At the r²SCAN level, MnNi$_{9}$Sb$_{2}$ in P4/mmm shows a nearest neighbours (Mn–Ni) of 2.51 Å, a nearest neighbours (Ni–Ni) of 2.51 Å and a nearest neighbours (Ni–Sb) of 2.59 Å. According to r²SCAN, NaTbSeS in R3m has a nearest neighbours (Tb–S) of 2.77 Å, a nearest neighbours (Tb–Se) of 2.87 Å and a nearest neighbours (Na–S) of 2.96 Å. At the r²SCAN level, BaRhGe3 in I4mm shows a nearest neighbours (Rh–Ge) of 2.50 Å and a nearest neighbours (Ba–Ge) of 3.35 Å. At the r²SCAN level, Gd$_{2}$AgHg in Fm$\bar{3}$m shows a nearest neighbours (Gd–Ag) of 3.20 Å and a nearest neighbours (Gd–Hg) of 3.20 Å. At the r²SCAN level, ScMn$_{3}$C in Pm$\bar{3}$m shows a nearest neighbours (Mn–C) of 2.02 Å and a nearest neighbours (Sc–Mn) of 2.86 Å. At the r²SCAN level, K$_{2}$EuIrO$_{6}$ in Fm$\bar{3}$m shows a nearest neighbours (Ir–O) of 1.89 Å, a nearest neighbours (Eu–O) of 2.27 Å and a nearest neighbours (K–O) of 2.95 Å. According to r²SCAN+rVV10, C$_{14}$H$_{15}$ClO$_{2}$S in P$\bar{1}$ has a nearest neighbours (C–H) of 1.08 Å, a nearest neighbours (C–C) of 1.37 Å, a nearest neighbours (C–O) of 1.37 Å, a nearest neighbours (O–S) of 1.50 Å and a nearest neighbours (C–Cl) of 1.74 Å. According to r²SCAN, BaPt$_{2}$Zn$_{4}$ in P4$_{2}$/mnm has a nearest neighbours (Pt–Zn) of 2.61 Å and a nearest neighbours (Ba–Pt) of 3.08 Å. According to r²SCAN+rVV10, C16H24N6O6S2 in P-1 has a nearest neighbours (H–N) of 1.01 Å, a nearest neighbours (C–H) of 1.08 Å, a nearest neighbours (C–N) of 1.33 Å, a nearest neighbours (C–C) of 1.38 Å and a nearest neighbours (O–S) of 1.46 Å. According to r²SCAN, Cu$_{2}$MnGeTe$_{2}$S$_{2}$ in C2 has a nearest neighbours (Cu–S) of 2.29 Å, a nearest neighbours (Ge–S) of 2.30 Å, a nearest neighbours (Mn–S) of 2.43 Å and a nearest neighbours (Cu–Te) of 2.58 Å. At the r²SCAN level, Sr$_{2}$Pt$_{4}$ZnIn$_{3}$ in P$\bar{4}$m2 shows a nearest neighbours (Pt–In) of 2.63 Å, a nearest neighbours (Pt–Zn) of 2.64 Å and a nearest neighbours (Sr–Pt) of 3.44 Å. According to r²SCAN+rVV10, Fr2KTlCl6 in Fm-3m has a nearest neighbours (Tl–Cl) of 2.58 Å, a nearest neighbours (K–Cl) of 2.93 Å and a nearest neighbours (Fr–Cl) of 3.90 Å. At the r²SCAN level, ScOsB$_{2}$ in Pnma shows a nearest neighbours (B–B) of 1.75 Å, a nearest neighbours (Os–B) of 2.17 Å and a nearest neighbours (Sc–B) of 2.48 Å. According to r²SCAN, Sr2CoRhIn4 in Amm2 has a nearest neighbours (Co–In) of 2.76 Å, a nearest neighbours (Rh–In) of 2.76 Å, a nearest neighbours (Sr–Rh) of 3.10 Å and a nearest neighbours (Sr–Co) of 3.14 Å. According to r²SCAN, HfPd2Pt in P4/mmm has a nearest neighbours (Hf–Pt) of 2.81 Å and a nearest neighbours (Pd–Pd) of 2.81 Å. According to r²SCAN+rVV10, CuSbAs$_{2}$ in I$\bar{4}$2d has a nearest neighbours (Cu–As) of 2.36 Å and a nearest neighbours (Sb–As) of 2.65 Å.